LDA predicts that Cs2IrF6 [Fm-3m] (remark: another spin order may be lower) has a magnetic moment per formula unit of 0.91 μB.

r2SCAN+rVV10 gives SrCu2SnSe4 [Ama2] a magnetic moment of 0.00 μB/formula unit.

r2SCAN+rVV10 predicts that TiOBr2 [C2] has a magnetic moment of 0.00 μB per formula unit.

r2SCAN+rVV10 gives RhOSe [P2_1/c] a total moment μ_tot of 0.00 μB per formula unit.

HSE06+D3 predicts that Be3I4Br2 [I-42d] has a total magnetic moment per formula unit of 0.00 μB.

r²SCAN gives Sr2Pt [Fm-3m] a total spin moment per formula unit of 0.00 μB.

r²SCAN predicts that Cd3ZnS4 [I-42m] has a total spin moment of 0.00 μB per formula unit.

SCAN+rVV10 predicts that β-NiMn has a total magnetic moment per formula unit of 4.86 μB.